When NiAlNO (P4/nmm) is calculated with PBEsol+DMFT, the electronic heat capacity coefficient γ is 5.000 mJ/(mol K²). When CeNiRhSi2 (P4/nmm) is calculated with r2SCAN meta-GGA, the energy above hull is 0.0 meV/atom, the cohesive energy is 5.68 eV/atom, the states at Fermi level is 0.52 per eV per atom, the unenhanced Sommerfeld coefficient is 6.15 mJ/(mol K²) and the density is 7.44 g/cm³. When LiNiRhO4 (Imma, No. 74) is calculated with r²SCAN+U, the energy above hull is 16 meV/atom, the states at Fermi level is 0.22 per eV per atom, the unenhanced Sommerfeld coefficient is 3.57 mJ/(mol K²) and the density is 5.34 g/cm³. We ran r2SCAN meta-GGA on TaMnNi4 (F-43m, No. 216) and found that its energy above hull is 61 meV/atom, its cohesive energy is 5.23 eV/atom, its states at Fermi level is 0.57 per eV per atom, its unenhanced Sommerfeld coefficient is 8.10 mJ/(mol K²), its density is 10.77 g/cm³ and its formation energy with spin-orbit coupling is -0.264 eV/atom. We ran r2SCAN meta-GGA on Y3Cu4In7 (C2/m, No. 12) and found that its energy above hull is 68 meV/atom, its cohesive energy is 3.56 eV/atom, its states at Fermi level is 0.31 per eV per atom, its unenhanced Sommerfeld coefficient is 10.1 mJ/(mol K²) and its density is 7.47 g/cm³. When RbEuSiS4 (P2_12_12_1, No. 19) is calculated with r²SCAN+rVV10, the energy above hull is 0.0 meV/atom, the cohesive energy is 4.42 eV/atom, the states at Fermi level is 0.20 per eV per atom, the unenhanced Sommerfeld coefficient is 3.29 mJ/(mol K²) and the density is 3.58 g/cm³. Experiment gives RbEuSiS4 (orthorhombic) a density of 3.628 g/cm³ (X-ray density). We ran PBEsol+DMFT on MoCo2 (Cmcm) (at 20 GPa) and found that its electronic heat capacity coefficient γ is 9.168 mJ/(mol K²). When Au10In3 with 3 of 6 In atoms replaced by Sb is calculated with r2SCAN meta-GGA (remark: it fails the test of stability), the volume change on forming from the elements is -5.54 %, the heat of formation is -0.0235 eV/atom and the energy above competing phases is 0.053 eV/atom. We ran r2SCAN meta-GGA on Bi2MgRhO6 (P2_1/c, No. 14) and found that its energy above hull is 40 meV/atom, its cohesive energy is 4.37 eV/atom, its states at Fermi level is 0.23 per eV per atom, its unenhanced Sommerfeld coefficient is 5.4 mJ/(mol K²), its density is 8.71 g/cm³ and its formation energy with spin-orbit coupling is -1.403 eV/atom. When Zr2FeAu (Pmc21) is calculated with PBEsol+DMFT, the electronic heat capacity coefficient γ is 12.848 mJ/(mol K²). When ScNi4Pt (F-43m, No. 216) is calculated with r2SCAN meta-GGA, the energy above hull is 18 meV/atom, the cohesive energy is 5.16 eV/atom, the states at Fermi level is 0.96 per eV per atom, the unenhanced Sommerfeld coefficient is 13.56 mJ/(mol K²), the density is 10.43 g/cm³ and the formation energy with spin-orbit coupling is -0.432 eV/atom. We ran r²SCAN+rVV10 on amorphous Ge30P10Se42Te18 (remark: a learned potential made the glass) and found that its vibrational entropy at 300 K is 4.82 k_B per atom and its zero-point energy is 28.2 meV/atom. When ScTi3 (P6_3/mmc, No. 194) is calculated with PBEsol+DMFT, the electronic heat capacity coefficient γ is 11.008 mJ/(mol K²). When V2Ni6Pt (C2/m) is calculated with r2SCAN meta-GGA, the energy above hull is 33 meV/atom, the cohesive energy is 5.01 eV/atom, the states at Fermi level is 0.83 per eV per atom, the unenhanced Sommerfeld coefficient is 17.64 mJ/(mol K²), the density is 10.49 g/cm³ and the formation energy with spin-orbit coupling is -0.236 eV/atom. We ran r2SCAN meta-GGA on IrWO6 (P2_1/c, No. 14) and found that its isochoric heat capacity (50 K) is 20.0 J/(mol K), its isochoric heat capacity (100 K) is 56.8 J/(mol K), its isochoric heat capacity (200 K) is 114.4 J/(mol K), its isochoric heat capacity (298 K) is 146.4 J/(mol K), its isochoric heat capacity (600 K) is 181.6 J/(mol K) and its isochoric heat capacity (1000 K) is 192.8 J/(mol K). We ran r2SCAN meta-GGA on Mg7Au2Sn (I4/mmm, No. 139) and found that its energy above hull is 40 meV/atom, its cohesive energy is 2.57 eV/atom, its states at Fermi level is 0.31 per eV per atom, its unenhanced Sommerfeld coefficient is 7.3 mJ/(mol K²), its density is 5.22 g/cm³ and its formation energy with spin-orbit coupling is -0.380 eV/atom. We ran r2SCAN meta-GGA on Zr3MnB7 (Cmcm, No. 63) and found that its energy above hull is 73 meV/atom, its cohesive energy is 6.67 eV/atom, its states at Fermi level is 0.21 per eV per atom, its unenhanced Sommerfeld coefficient is 5.5 mJ/(mol K²) and its density is 6.07 g/cm³. When VRhIr2 (Cmcm, No. 63) is calculated with r2SCAN meta-GGA, the energy above hull is 0.0 meV/atom, the cohesive energy is 6.61 eV/atom, the states at Fermi level is 0.40 per eV per atom, the unenhanced Sommerfeld coefficient is 3.80 mJ/(mol K²), the density is 16.37 g/cm³ and the formation energy with spin-orbit coupling is -0.518 eV/atom. We ran PBEsol+DMFT on Ru8Ag (I4/mmm, No. 139) (in the Ni8Ag lattice) and found that its electronic heat capacity coefficient γ is 16.398 mJ/(mol K²). When BaNi2Sb2 (P2_1/m, No. 11) is calculated with r2SCAN meta-GGA, the energy above hull is 40 meV/atom, the cohesive energy is 3.85 eV/atom, the states at Fermi level is 0.65 per eV per atom, the unenhanced Sommerfeld coefficient is 7.65 mJ/(mol K²), the density is 7.53 g/cm³ and the formation energy with spin-orbit coupling is -0.559 eV/atom. When Sr2GeSe2S2 (Ama2) is calculated with r²SCAN+rVV10, the isochoric heat capacity (50 K) is 61.6 J/(mol K), the isochoric heat capacity (100 K) is 113.4 J/(mol K), the isochoric heat capacity (200 K) is 151.9 J/(mol K), the isochoric heat capacity (298 K) is 163.1 J/(mol K), the isochoric heat capacity (600 K) is 171.5 J/(mol K) and the isochoric heat capacity (1000 K) is 173.6 J/(mol K). When CaYAuZn (P4mm, No. 99) is calculated with r2SCAN meta-GGA, the energy above hull is 50 meV/atom, the cohesive energy is 3.38 eV/atom, the states at Fermi level is 0.57 per eV per atom, the unenhanced Sommerfeld coefficient is 5.36 mJ/(mol K²), the density is 6.93 g/cm³ and the formation energy with spin-orbit coupling is -0.614 eV/atom. When Ni14RuGa (Amm2, No. 38) is calculated with r2SCAN meta-GGA, the energy above hull is 65 meV/atom, the cohesive energy is 4.65 eV/atom, the states at Fermi level is 1.14 per eV per atom, the unenhanced Sommerfeld coefficient is 43.0 mJ/(mol K²) and the density is 9.40 g/cm³. We ran r2SCAN meta-GGA on LaAg4 (I4/mmm, No. 139) and found that its energy above hull is 48 meV/atom, its cohesive energy is 3.27 eV/atom, its states at Fermi level is 0.40 per eV per atom, its unenhanced Sommerfeld coefficient is 4.70 mJ/(mol K²) and its density is 8.66 g/cm³.